* monoclinic Mg6NbO8 (P2/c): r2SCAN meta-GGA unit cell volume 616.8 Å³, number of formula units Z 4
* RhNi2Ag (P3m1): PET-OMat-S (machine-learned potential) cell volume (4 atoms) 54.00 Å³
* rhombohedral Sc2AsTe (R-3m): TM unit cell volume (hexagonal axes, 12 atoms) 269.2 Å³
* Ca2Al7 (R-3m): r2SCAN meta-GGA unit-cell volume (hexagonal axes) 1088 Å³, number of formula units Z 6
* InN (P-6m2): PBE+D3(BJ) unit-cell volume (2 atoms) 26.84 Å³
* orthorhombic NiSiP2 (Ima2): MACE-MPA-0 (machine-learned potential) unit cell volume 539.3 Å³, number of atoms in the cell 32, volume per atom 16.85 Å³
* rhombohedral ordered Mg0.5Zn0.5O (R-3m): r2SCAN meta-GGA unit-cell volume (hexagonal axes) 113.9 Å³, number of atoms in the cell 12, volume per atom 9.490 Å³
* rhombohedral SbBPAs (R3m): PET-OMAD-S (machine-learned potential) unit cell volume (hexagonal axes) 218.0 Å³, number of atoms in the cell 12, volume per atom 18.17 Å³